formula & symmetry & method & result \\
\hline
Cr$_{2}$CP$_{2}$ & No. 166 & rVV10 & unit cell volume (hexagonal axes) 169.9 Å³; number of formula units Z 3 \\
Sr$_{2}$BiFeO$_{6}$ & No. 14 & r2SCANh & unit cell volume (Z = 2) 261.8 Å³ \\
CdHg$_{3}$Se$_{2}$Te$_{2}$ & No. 35 & DFT-LDA & unit cell volume 485.6 Å³; number of atoms in the cell 16 \\
ThOHBr & No. 166 & DFT-LDA & unit cell volume (hexagonal axes, 24 atoms) 410.4 Å³ \\
Zn4S2SeTe & Pm & PET-OMat-S (machine-learned potential) & unit cell volume 186.0 Å³; number of atoms in the cell 8 \\
MgZr$_{3}$Pt$_{2}$AgAl$_{2}$ & No. 38 & DFT (PBEsol) & unit cell volume (18 atoms) 325.3 Å³; volume per atom 18.07 Å³ \\
SrCaMnWO$_{6}$ & No. 216 & r2SCAN+U & unit cell volume 512.4 Å³; number of atoms in the cell 40 \\
CuAu-I GaAlAs$_{2}$ & - & DFT (PBEsol) & unit cell volume (4 atoms) 91.33 Å³ \\